DFT results

r2SCAN+rVV10 run on SnTiSe2Te2 [P3m1], at 1.5 GPa finished: near-Fermi-level density of states (DOS, window half-width ≈ 0.2 eV) = 0.276 states/eV per atom
HSE06 run on InGa7O12 [P-1, No. 2], substitutional tin impurity at the indium site finished: E(0/+1) - E_VBM = 3.91 eV, donor ionization energy (0/+1) = 0.03 eV